Crystal, Symmetry, Method, Result
Ba2SrPb2Sn4 intermetallic, No. 12, r²SCAN+rVV10, unit-cell volume (Z = 2) 629.3 Å³
chromium tantalate, No. 109, r²SCAN+U, unit cell volume 261.6 Å³; number of formula units Z 4; volume per atom 10.90 Å³
Cr6O11 (chromium oxide), No. 2, HSE, unit-cell volume (34 atoms) 325.4 Å³
LiTaCo2, Fm-3m, r²SCAN, unit cell volume 200.0 Å³; number of formula units Z 4; volume per atom 12.50 Å³